DFT results

tetragonal AlAu6Cu in I4/mmm / r2SCAN / resistivity times mean free path along worst axis: 16.7 ×10⁻¹⁶ Ω m²
orthorhombic Ni3Pt2Fe2 in Cmmm, under uniaxial strain of +1% in the [100] direction / r2SCAN / net magnetic moment: 1.23 μB/atom
orthorhombic ZnCuF4 in Cmmm / r2SCAN / energy above hull: 24 meV/atom / cohesive energy: 3.67 eV/atom / density: 5.02 g/cm³
tetragonal Ni6BaP2 in P4/mmm / r2SCAN + SOC / spin magnetisation: 0.16 T